Calculated properties

* CaLa5Ga3 in P63/mcm: DFT-r2SCAN electrons per atom (filled shells, Ga 4p) 2.3, band centre from the Fermi level (filled shells, Ga 4p) -1.29 eV
* strontium aluminate in P2_1: TPSS onset of strong absorption (10 per μm) 5.891 eV, reflectance at 589 nm 7.024 %, refractive index at 589 nm 1.721, extinction coefficient at 589 nm 0.000, refractive index at 193 nm 2.086, extinction coefficient at 193 nm 0.213; vs experimental value: refractive index = 1.663 (at 589 nm, greatest principal value)